When NbPd (P4/mmm) is calculated with r²SCAN, the unit cell volume is 32.22 Å³ and the number of formula units Z is 1.